compound & symmetry & system & functional & remark & result \\
\hline
RuPtP & F-43m & +1% biaxial strain in the (110) plane & hybrid DFT (HSE06) & - & calculated band gap E$_g$ 0.00 eV \\
CoNi$_3$P$_2$ & Ibam & - & DFT (r2SCAN) & - & unscreened plasma frequency 3.68 eV; rms electron group velocity at E$_F$ 3.43 ×10⁵ m/s; λ × ρ$_0$ 13.9 ×10⁻¹⁶ Ω m²; lowest plasma frequency ω$_p$ 2.29 eV; plasma frequency along the direction where it is highest 4.22 eV; ρ$_{0λ}$ along the best axis 11.0 ×10⁻¹⁶ Ω m² \\
Rb$_3$Tl$_2$I$_5$ & C2/m & - & r²SCAN + spin-orbit coupling & - & valence-band spin splitting 0.00 meV; spin-splitting parameter α of the valence band 0.00 eV Å; spin-orbit-induced spin splitting in the conduction band 0.00 meV; conduction-band spin-splitting coefficient α 0.00 eV Å \\
TaWB2 & Pmc21 & - & DFT (r2SCAN) & - & real part of the dielectric constant at a wavelength of 633 nm -3.2; Im(ε) at 633 nm 16 \\
Cu$_3$Ir$_4$O$_{12}$ & Im$\bar{3}$ & - & r²SCAN+U & - & principal EFG component V$_{zz}$ at the Cu site -6.27 ×10²¹ V/m²; asymmetry parameter η of the Cu EFG tensor 0.00; abs(C$_Q$) for Cu 33.3 MHz; highest zero-field quadrupole resonance frequency of the Cu nuclei 16.7 MHz; principal EFG component V$_{zz}$ at the O site 8.97 ×10²¹ V/m²; asymmetry parameter η of the O EFG tensor 0.70 \\
CsTmZnSe$_3$ & Cmcm & Ni at the Zn position, at the defect's most favorable μ limit & r²SCAN+rVV10 with HSE06 band edges & - & defect formation energy of the +1 charge state for E$_F$ at the valence band edge -0.07 eV; defect formation energy of the 0 charge state for E$_F$ at the valence band edge 0.19 eV; defect formation energy of the -1 charge state for E$_F$ at the valence band edge 1.70 eV; defect formation energy of the -2 charge state for E$_F$ at the valence band edge 4.27 eV \\
Mn2Ir & Pnma & - & DFT (r2SCAN) & - & magnitude of the Mn spin magnetic moment with spin-orbit coupling 3.69 μB \\
CsBa$_2$Ta$_3$O$_{10}$ & P4/mmm & - & DFT (r2SCAN) & - & shortest Ta–O bond length 1.76 angstrom; shortest Ba–O bond length 2.76 angstrom; shortest Cs–O bond length 3.22 angstrom \\
MgCd$_3$Zn$_2$O$_6$ & Cm & - & optB88-vdW & - & electron effective mass m* 0.12 m_e \\
ReP$_3$ & Pnma & electron carriers & r²SCAN + spin-orbit coupling & The undoped crystal's own electrons and holes change the coefficient by 10 μV/K or more up to 10¹⁹ per cm³ at 300 K, up to 10²⁰ at 600 K and up to 10²⁰ at 900 K, and the second set's often at heavier doping and lower temperature too. Those values hang on the gap, and on giving electrons and holes the same relaxation time. r2SCAN usually makes a gap too narrow & thermoelectric power (TEP) at 900 K with doping of 1e+18 per cubic centimetre -53 μV K⁻¹; thermoelectric power (TEP) at 900 K with doping of 1e+19 per cubic centimetre -66 μV K⁻¹; thermoelectric power (TEP) at 900 K with doping of 1e+20 per cubic centimetre -174 μV K⁻¹; thermoelectric power (TEP) at 900 K with doping of 1e+21 per cubic centimetre -179 μV K⁻¹ \\
SrYAl$_3$O$_7$ & Cmm2 & - & r²SCAN+U ΔSCF, scaled to measurement & - & estimated position of the lowest-energy 4f–5d absorption of trivalent cerium 3.36 eV \\
ThCu$_4$Al$_8$ & I4/mmm & - & DFT (r2SCAN) & - & small-sphere absorption in water over the 400–700 nm range 11 μm²/μm³; small-sphere absorption in water over the 700–1350 nm range 2.9 μm²/μm³ \\
Cu2GaAlO4 & P-3m1 & Ga vacancy, in the growth that favours it most & r²SCAN with HSE06 band edges & further charges may be stable & defect formation energy of the -2 charge state for E$_F$ at the valence band edge 5.88 eV; defect formation energy of the -3 charge state for E$_F$ at the valence band edge 7.08 eV \\
HfRh3Ge2 & P63/mmc & - & DFT (r2SCAN) & - & spectral position of the reflectivity minimum 450 nm; reflectivity at the dip 44 % \\
ZrCoSi & Pnma & +1.2% equibiaxial strain in (010) & optPBE-vdW & - & density of states within about 0.4 eV of the Fermi energy 0.755 states/eV per atom; strain energy per atom 3.531 meV atom⁻¹; mean biaxial stress (tension positive) 3.124 GPa \\
NaCeSnCl$_6$ & P$\bar{3}$1c & - & r²SCAN+U & - & ΔE$_f$ -2.00 eV/atom \\